Q: What does MACE-MPA-0 (machine-learned potential) give for AlMnLa2O6 [P4/mmm]?
A: The volume of the unit cell (Z = 1) is 116.9 Å³.